DFT results

| Crystal | Space group | Functional | Smallest direct gap from quasiparticle self-consistent GW [eV] |
|---|---|---|---|
| BiGeTe<sub>3</sub> | R-3 | QSGW | 1.07 |